DFT results

We ran r²SCAN+rVV10 on Sc(SeH)Se (Pmn21, No. 31) and found that its convex hull distance ΔE_hull is 17 meV atom⁻¹, its atomisation energy per atom is 4.21 eV per atom and its D_calc is 4.02 g/cc.
We ran B3LYP on ordered Hf0.5Ti0.25Zr0.25O2 (I-4, No. 82) and found that its calculated widest gap in the density of states around E_F is 5.328 eV and its calculated HOMO-LUMO energy gap ΔE_HL is 5.328 eV.
When C18H12FeN5O3 (P21) is calculated with r²SCAN+rVV10, the fully spin-polarised energy range at the top of the valence band is 0.36 eV and the opposite-spin conduction band edge above the CBM is 0.16 eV.
We ran hybrid DFT (HSE06) on LaIrSiP (P4/nmm) and found that its calculated band-gap energy is 0.0 eV.
We ran hybrid DFT (HSE06) on LaAgGeTe3 (P21/m, No. 11) and found that its calculated direct gap E_g^dir is 1.62 eV, its calculated SOC-corrected band gap is 1.30 eV and its calculated lowest direct bandgap including spin-orbit interaction is 1.46 eV.
When K2NdP5O15 (Cc) is calculated with DFT (r2SCAN), the NLO coefficient d_powder is 0.11 pm/V, the maximum second-order NLO coefficient d for co-polarized fundamental and SH waves is 0.19 pm/V and the Miller's ratio is 0.034 pm/V.
When Sb2SeS2 (C2/m, No. 12) is calculated with r²SCAN + SOC (remark: The undoped crystal's own electrons and holes change the coefficient by 10 μV/K or more up to 10¹⁸ per cm³ at 900 K, and the second set's often at heavier doping and lower temperature too. Those values hang on the gap, and on giving electrons and holes the same relaxation time. r2SCAN usually makes a gap too narrow. HSE06 gives these bands a gap of 1.36 eV), the intrinsic σ/τ along the most conductive axis at 600 K is 0.00037 ×10¹⁸ per Ω m s, the intrinsic σ/τ along the most conductive axis at 900 K is 0.023 ×10¹⁸ per Ω m s, the σ_2/τ (undoped, 600 K) is 0.00027 ×10¹⁸ per Ω m s, the σ_2/τ (undoped, 900 K) is 0.014 ×10¹⁸ per Ω m s, the σ_3/τ (undoped, 600 K) is 0.00015 ×10¹⁸ per Ω m s and the σ_3/τ (undoped, 900 K) is 0.0082 ×10¹⁸ per Ω m s.
When KRhBr4 (C2/c, No. 15) is calculated with hybrid DFT (HSE06), the calculated band-gap energy is 2.9 eV.
When ZnMnSn2O6 (R3, No. 146) is calculated with r²SCAN+U, the Pugh's ratio B/G is 3.04, the longitudinal sound velocity is 6.02 km s⁻¹, the speed of sound (transverse waves) is 2.88 km s⁻¹, the v_m is 3.24 km s⁻¹, the θ_D is 424 K and the κ_min is 1.3 W/mK.
When Ba3TaAs3O (Pnma, No. 62) (T = 300 K) is calculated with r²SCAN+rVV10, the κ_L,a is 2.5 W/mK, the phonon thermal conductivity along b is 2.2 W/mK and the κ_lat (c axis) is 1.3 W/mK.
We ran DFT (r2SCAN) on Sr2PtRuO6 (C2/m) and found that its square root of the a-axis mean-square displacement of Sr at 298 K is 0.088 angstrom, its r.m.s. amplitude of vibration of strontium parallel to the b axis at 298 K is 0.092 angstrom, its Sr c-axis RMS displacement at 298 K is 0.081 angstrom, its square root of the a-axis mean-square displacement of Pt at 298 K is 0.067 angstrom, its r.m.s. amplitude of vibration of platinum parallel to the b axis at 298 K is 0.057 angstrom and its Pt c-axis RMS displacement at 298 K is 0.058 angstrom.
We ran DFT (r2SCAN) on Sr2LaBiO6 (P21/c, No. 14) and found that its square root of the a-axis mean-square displacement of Sr at 298 K is 0.094 angstrom, its r.m.s. amplitude of vibration of strontium parallel to the b axis at 298 K is 0.088 angstrom, its Sr c-axis RMS displacement at 298 K is 0.098 angstrom, its square root of the a-axis mean-square displacement of La at 298 K is 0.076 angstrom, its r.m.s. amplitude of vibration of lanthanum parallel to the b axis at 298 K is 0.072 angstrom and its La c-axis RMS displacement at 298 K is 0.079 angstrom.